1. amorphous Ga$_{0.08}$Si$_{0.13}$Te$_{0.284}$Se$_{0.506}$: HSE06 (remark: a learned potential made the glass) calculated band gap E$_g$ excluding band-tail states 1.694 eV